DFT results

W3As5Br in Cm, No. 8, distant dopant pair
functional: vdW-DF3-opt1
remark: doubtful: it includes the strain energy of another functional's geometry
interaction energy of the pair (negative for attraction): -0.262 eV

Ta9MoNb2C6 in P3m1, No. 156, pair in the middle configuration
functional: HSE
remark: doubtful: it includes the strain energy of another functional's geometry
interaction energy of the pair (negative for attraction): -0.118 eV

Ir4ZnSn7 in Fd-3m, No. 227, distant dopant pair
functional: optB88-vdW
remark: doubtful: it includes the strain energy of another functional's geometry
interaction energy of the pair (negative for attraction): 0.045 eV